formula & case & method & density of states within about 0.4 eV of the Fermi energy [states/eV per atom] \\
\hline
A15 Mo$_3$Ge & Zr$_{\mathrm{Mo}}$, site fraction 1/24 & DFT (r2SCAN) & 0.472 \\